Calculated properties

Crystal & Space group & Method & Result \\
\hline
ZnPtIrTi & F$\bar{4}$3m & r²SCAN & cell volume V 232.3 Å³; number of atoms in the cell 16 \\
SnRh$_{2}$Ti & Immm & optB88-vdW & unit cell volume (Z = 2) 126.5 Å³; volume per atom 15.82 Å³ \\
rock-salt YSb & Fm-3m & PBEsol & cell volume V (8 atoms) 228.1 Å³ \\
AuBaAs$_{2}$ & Cmcm & SevenNet-l3i5 (machine-learned potential) & unit cell volume 413.1 Å³; number of atoms in the cell 16 \\